Calculations on Ga2Se4Te (I4/m) with r²SCAN yield a volume of 26.8 Å³ per atom. With HSEsol, we obtain for a (100) film of Ca4GeS5 (about 9 Å thick (on the ordered crystal's own axes), with Zn for the outermost Ca) a calculated band gap of 2.87 eV. Calculations on C6H5N3OS (P2_1) with r²SCAN+rVV10 yield a formation energy of -0.06 eV per atom. Calculations on interstitial Ba in rock-salt BaO (Fm-3m) with HSE (remark: further charges may be stable) yield a transition level above valence band (+2/+1) of 3.32 eV, a transition level below conduction band (+2/+1) of 0.00 eV, a transition level above valence band (+1/0) of 3.32 eV and a transition level below conduction band (+1/0) of 0.00 eV.